Compound	Case	Method	N(E) within ~0.2 eV of E_F [states/eV per atom]
ThCr2Si2-type BaPd2As2	external pressure of 3 GPa	WC	0.416